Simulation summary

amorphous Si76B24 oxynitride with 50% N
functional: r2SCAN+rVV10
remark: a learned potential made the glass
clamped-ion relative permittivity: 3.11
static dielectric constant (electronic + ionic): 5.91